Calculated properties

With r2SCAN+rVV10, we obtain for FeMo2O8(O2) (space group P-1) a constant-volume heat capacity (Cv, 50 K) of 48 J/(mol K), a constant-volume heat capacity (Cv, 100 K) of 113 J/(mol K), a constant-volume heat capacity (Cv, 200 K) of 199 J/(mol K), a constant-volume heat capacity (Cv, 298 K) of 243 J/(mol K), a constant-volume heat capacity (Cv, 600 K) of 294 J/(mol K) and a constant-volume heat capacity (Cv, 1000 K) of 312 J/(mol K).

Calculations on CuGaTe2 (space group R3m) with r2SCAN+rVV10 yield a constant-volume heat capacity (Cv, 50 K) of 42.4 J/(mol K), a constant-volume heat capacity (Cv, 100 K) of 74.0 J/(mol K), a constant-volume heat capacity (Cv, 200 K) of 91.6 J/(mol K), a constant-volume heat capacity (Cv, 298 K) of 96.0 J/(mol K), a constant-volume heat capacity (Cv, 600 K) of 98.8 J/(mol K) and a constant-volume heat capacity (Cv, 1000 K) of 99.6 J/(mol K).

Calculations on lithium chromate(V) (Li3CrO4) (space group P212121) with r2SCAN+U yield a constant-volume heat capacity (Cv, 50 K) of 13.6 J/(mol K), a constant-volume heat capacity (Cv, 100 K) of 47.2 J/(mol K), a constant-volume heat capacity (Cv, 200 K) of 108.0 J/(mol K), a constant-volume heat capacity (Cv, 298 K) of 143.2 J/(mol K), a constant-volume heat capacity (Cv, 600 K) of 180.8 J/(mol K) and a constant-volume heat capacity (Cv, 1000 K) of 192.0 J/(mol K).

With r2SCAN+rVV10, we obtain for GeAsTe (space group Pnna) a constant-volume heat capacity (Cv, 50 K) of 29.1 J/(mol K), a constant-volume heat capacity (Cv, 100 K) of 51.0 J/(mol K), a constant-volume heat capacity (Cv, 200 K) of 66.6 J/(mol K), a constant-volume heat capacity (Cv, 298 K) of 70.8 J/(mol K), a constant-volume heat capacity (Cv, 600 K) of 73.8 J/(mol K) and a constant-volume heat capacity (Cv, 1000 K) of 74.4 J/(mol K).

With r2SCAN, we obtain for η-Ti3NiAl2N a constant-volume heat capacity (Cv, 50 K) of 12.6 J/(mol K), a constant-volume heat capacity (Cv, 100 K) of 57.4 J/(mol K), a constant-volume heat capacity (Cv, 200 K) of 119.0 J/(mol K), a constant-volume heat capacity (Cv, 298 K) of 144.9 J/(mol K), a constant-volume heat capacity (Cv, 600 K) of 165.9 J/(mol K) and a constant-volume heat capacity (Cv, 1000 K) of 171.5 J/(mol K).

With r2SCAN+rVV10, we obtain for CoFeS2 (space group Aem2) a constant-volume heat capacity (Cv, 50 K) of 19.6 J/(mol K), a constant-volume heat capacity (Cv, 100 K) of 47.2 J/(mol K), a constant-volume heat capacity (Cv, 200 K) of 78.4 J/(mol K), a constant-volume heat capacity (Cv, 298 K) of 88.8 J/(mol K), a constant-volume heat capacity (Cv, 600 K) of 96.8 J/(mol K) and a constant-volume heat capacity (Cv, 1000 K) of 98.8 J/(mol K).

With r2SCAN+rVV10, we obtain for CsAgPSe3 (space group P21/c) a constant-volume heat capacity (Cv, 50 K) of 71.4 J/(mol K), a constant-volume heat capacity (Cv, 100 K) of 105.6 J/(mol K), a constant-volume heat capacity (Cv, 200 K) of 130.8 J/(mol K), a constant-volume heat capacity (Cv, 298 K) of 139.8 J/(mol K), a constant-volume heat capacity (Cv, 600 K) of 147.0 J/(mol K) and a constant-volume heat capacity (Cv, 1000 K) of 148.8 J/(mol K).

Calculations on Hg2ZnTe3 (space group Cc) with r2SCAN+rVV10 yield a constant-volume heat capacity (Cv, 50 K) of 82.2 J/(mol K), a constant-volume heat capacity (Cv, 100 K) of 123.0 J/(mol K), a constant-volume heat capacity (Cv, 200 K) of 142.2 J/(mol K), a constant-volume heat capacity (Cv, 298 K) of 145.8 J/(mol K), a constant-volume heat capacity (Cv, 600 K) of 148.8 J/(mol K) and a constant-volume heat capacity (Cv, 1000 K) of 149.4 J/(mol K).

Calculations on La2MnVO6 (space group P21/c) with r2SCAN+U yield a constant-volume heat capacity (Cv, 50 K) of 36 J/(mol K), a constant-volume heat capacity (Cv, 100 K) of 94 J/(mol K), a constant-volume heat capacity (Cv, 200 K) of 171 J/(mol K), a constant-volume heat capacity (Cv, 298 K) of 206 J/(mol K), a constant-volume heat capacity (Cv, 600 K) of 237 J/(mol K) and a constant-volume heat capacity (Cv, 1000 K) of 245 J/(mol K).

With r2SCAN, we obtain for cesium scandium molybdate (CsScMo2O8) (space group P-3m1) a constant-volume heat capacity (Cv, 50 K) of 70 J/(mol K), a constant-volume heat capacity (Cv, 100 K) of 127 J/(mol K), a constant-volume heat capacity (Cv, 200 K) of 194 J/(mol K), a constant-volume heat capacity (Cv, 298 K) of 228 J/(mol K), a constant-volume heat capacity (Cv, 600 K) of 272 J/(mol K) and a constant-volume heat capacity (Cv, 1000 K) of 289 J/(mol K).

Calculations on SrAgP (space group P63/mmc) with r2SCAN yield a constant-volume heat capacity (Cv, 50 K) of 29.7 J/(mol K), a constant-volume heat capacity (Cv, 100 K) of 53.1 J/(mol K), a constant-volume heat capacity (Cv, 200 K) of 67.5 J/(mol K), a constant-volume heat capacity (Cv, 298 K) of 71.4 J/(mol K), a constant-volume heat capacity (Cv, 600 K) of 73.8 J/(mol K) and a constant-volume heat capacity (Cv, 1000 K) of 74.4 J/(mol K).

Calculations on CuNbTe2 (space group P21/m) with r2SCAN yield a constant-volume heat capacity (Cv, 50 K) of 35.6 J/(mol K), a constant-volume heat capacity (Cv, 100 K) of 70.8 J/(mol K), a constant-volume heat capacity (Cv, 200 K) of 90.8 J/(mol K), a constant-volume heat capacity (Cv, 298 K) of 95.6 J/(mol K), a constant-volume heat capacity (Cv, 600 K) of 98.8 J/(mol K) and a constant-volume heat capacity (Cv, 1000 K) of 99.2 J/(mol K).

Calculations on BiGaTe (space group Pm) with r2SCAN+rVV10 yield a constant-volume heat capacity (Cv, 50 K) of 37.5 J/(mol K), a constant-volume heat capacity (Cv, 100 K) of 58.5 J/(mol K), a constant-volume heat capacity (Cv, 200 K) of 69.9 J/(mol K), a constant-volume heat capacity (Cv, 298 K) of 72.6 J/(mol K), a constant-volume heat capacity (Cv, 600 K) of 74.1 J/(mol K) and a constant-volume heat capacity (Cv, 1000 K) of 74.7 J/(mol K).

Calculations on RbVP2S7 (space group C2) with r2SCAN+rVV10 yield a constant-volume heat capacity (Cv, 50 K) of 69 J/(mol K), a constant-volume heat capacity (Cv, 100 K) of 134 J/(mol K), a constant-volume heat capacity (Cv, 200 K) of 204 J/(mol K), a constant-volume heat capacity (Cv, 298 K) of 234 J/(mol K), a constant-volume heat capacity (Cv, 600 K) of 263 J/(mol K) and a constant-volume heat capacity (Cv, 1000 K) of 270 J/(mol K).

With r2SCAN, we obtain for NiGa5 (space group I4/mcm) a constant-volume heat capacity (Cv, 50 K) of 54.6 J/(mol K), a constant-volume heat capacity (Cv, 100 K) of 107.4 J/(mol K), a constant-volume heat capacity (Cv, 200 K) of 136.8 J/(mol K), a constant-volume heat capacity (Cv, 298 K) of 143.4 J/(mol K), a constant-volume heat capacity (Cv, 600 K) of 148.2 J/(mol K) and a constant-volume heat capacity (Cv, 1000 K) of 148.8 J/(mol K).

Calculations on ordered Hg0.25Zn0.75S (space group Pmn21) with r2SCAN yield a constant-volume heat capacity (Cv, 50 K) of 14.4 J/(mol K), a constant-volume heat capacity (Cv, 100 K) of 27.6 J/(mol K), a constant-volume heat capacity (Cv, 200 K) of 41.2 J/(mol K), a constant-volume heat capacity (Cv, 298 K) of 45.6 J/(mol K), a constant-volume heat capacity (Cv, 600 K) of 48.8 J/(mol K) and a constant-volume heat capacity (Cv, 1000 K) of 49.4 J/(mol K).

Calculations on Ba2CaSeO6 (space group Fm-3m) with r2SCAN yield a constant-volume heat capacity (Cv, 50 K) of 37 J/(mol K), a constant-volume heat capacity (Cv, 100 K) of 90 J/(mol K), a constant-volume heat capacity (Cv, 200 K) of 161 J/(mol K), a constant-volume heat capacity (Cv, 298 K) of 197 J/(mol K), a constant-volume heat capacity (Cv, 600 K) of 234 J/(mol K) and a constant-volume heat capacity (Cv, 1000 K) of 243 J/(mol K).

Calculations on SrAuO2 (space group C2/m) with r2SCAN yield a constant-volume heat capacity (Cv, 50 K) of 25.6 J/(mol K), a constant-volume heat capacity (Cv, 100 K) of 47.2 J/(mol K), a constant-volume heat capacity (Cv, 200 K) of 72.4 J/(mol K), a constant-volume heat capacity (Cv, 298 K) of 84.4 J/(mol K), a constant-volume heat capacity (Cv, 600 K) of 95.2 J/(mol K) and a constant-volume heat capacity (Cv, 1000 K) of 98.0 J/(mol K).

Calculations on LaRu2As2 (space group I4/mmm) with r2SCAN yield a constant-volume heat capacity (Cv, 50 K) of 41.0 J/(mol K), a constant-volume heat capacity (Cv, 100 K) of 80.0 J/(mol K), a constant-volume heat capacity (Cv, 200 K) of 109.5 J/(mol K), a constant-volume heat capacity (Cv, 298 K) of 117.0 J/(mol K), a constant-volume heat capacity (Cv, 600 K) of 123.0 J/(mol K) and a constant-volume heat capacity (Cv, 1000 K) of 124.0 J/(mol K).

With r2SCAN, we obtain for Li2PdF6 (space group P42/mnm) a constant-volume heat capacity (Cv, 50 K) of 25.2 J/(mol K), a constant-volume heat capacity (Cv, 100 K) of 74.7 J/(mol K), a constant-volume heat capacity (Cv, 200 K) of 145.8 J/(mol K), a constant-volume heat capacity (Cv, 298 K) of 180.0 J/(mol K), a constant-volume heat capacity (Cv, 600 K) of 211.5 J/(mol K) and a constant-volume heat capacity (Cv, 1000 K) of 219.6 J/(mol K).

With r2SCAN, we obtain for quaternary Heusler TiFeCoAl a constant-volume heat capacity (Cv, 50 K) of 5.6 J/(mol K), a constant-volume heat capacity (Cv, 100 K) of 33.2 J/(mol K), a constant-volume heat capacity (Cv, 200 K) of 72.0 J/(mol K), a constant-volume heat capacity (Cv, 298 K) of 85.6 J/(mol K), a constant-volume heat capacity (Cv, 600 K) of 96.0 J/(mol K) and a constant-volume heat capacity (Cv, 1000 K) of 98.4 J/(mol K).

With r2SCAN, we obtain for BiScIrO6 (space group P-31c) a constant-volume heat capacity (Cv, 50 K) of 36.0 J/(mol K), a constant-volume heat capacity (Cv, 100 K) of 77.4 J/(mol K), a constant-volume heat capacity (Cv, 200 K) of 141.3 J/(mol K), a constant-volume heat capacity (Cv, 298 K) of 175.5 J/(mol K), a constant-volume heat capacity (Cv, 600 K) of 209.7 J/(mol K) and a constant-volume heat capacity (Cv, 1000 K) of 218.7 J/(mol K).

With r2SCAN, we obtain for AgZn2GaO4 (space group I-42m) a constant-volume heat capacity (Cv, 50 K) of 41.6 J/(mol K), a constant-volume heat capacity (Cv, 100 K) of 80.0 J/(mol K), a constant-volume heat capacity (Cv, 200 K) of 132.8 J/(mol K), a constant-volume heat capacity (Cv, 298 K) of 160.8 J/(mol K), a constant-volume heat capacity (Cv, 600 K) of 188.0 J/(mol K) and a constant-volume heat capacity (Cv, 1000 K) of 195.2 J/(mol K).

Calculations on SrTiIrO6 (space group P312) with r2SCAN yield a constant-volume heat capacity (Cv, 50 K) of 33.3 J/(mol K), a constant-volume heat capacity (Cv, 100 K) of 75.6 J/(mol K), a constant-volume heat capacity (Cv, 200 K) of 136.8 J/(mol K), a constant-volume heat capacity (Cv, 298 K) of 171.0 J/(mol K), a constant-volume heat capacity (Cv, 600 K) of 207.9 J/(mol K) and a constant-volume heat capacity (Cv, 1000 K) of 217.8 J/(mol K).